First-principles data

famatinite-type In3GaAs4 (space group I-42m) was studied in PET-OMat-S+D3(BJ) (machine-learned potential), where its second-order elastic constant C44 equals 35.01 GPa, its polycrystalline Poisson's ratio ν (Hill average) equals 0.296, its empirically predicted hardness HV equals 3.942 GPa, its longitudinal sound speed in the polycrystalline material equals 4.056 km/s, its S-wave velocity of the polycrystalline material equals 2.185 km/s and its θD from elastic constants equals 241.8 K.

Within DFT-PBEsol, Ti2WC2 (space group P4/mbm, tetragonal) is found to have a second-order elastic constant C33 of 520.7 GPa, a second-order elastic constant C44 of 210.5 GPa, a polycrystalline Poisson's ratio ν (Hill average) of 0.215, a longitudinal sound speed in the polycrystalline material of 7.602 km/s, a S-wave velocity of the polycrystalline material of 4.579 km/s and a θD from elastic constants of 691.9 K.